compound  space group  functional  remark  result
AgBiCr4O14  I4  r2SCAN meta-GGA  signs depend on the cell's orientation  electronic contribution to the electro-optic coefficient r51 0.41 pm/V; electronic contribution to the electro-optic coefficient r41 0.00 pm/V; electronic contribution to the electro-optic coefficient r33 2.25 pm/V; electronic contribution to the electro-optic coefficient r13 0.34 pm/V
beta-silver vanadium trioxide  Cm, No. 8  r2SCAN meta-GGA  signs depend on the cell's orientation  electronic contribution to the electro-optic coefficient r31 -0.07 pm/V; electronic contribution to the electro-optic coefficient r62 0.04 pm/V; electronic contribution to the electro-optic coefficient r51 -0.12 pm/V; electronic contribution to the electro-optic coefficient r42 0.56 pm/V; electronic contribution to the electro-optic coefficient r33 -0.79 pm/V; electronic contribution to the electro-optic coefficient r21 0.07 pm/V
Zn2SnSiN4  I-4  r2SCAN meta-GGA  signs depend on the cell's orientation  electronic contribution to the electro-optic coefficient r51 0.61 pm/V; electronic contribution to the electro-optic coefficient r13 0.61 pm/V; electronic contribution to the electro-optic coefficient r41 0.40 pm/V; electronic contribution to the electro-optic coefficient r63 0.40 pm/V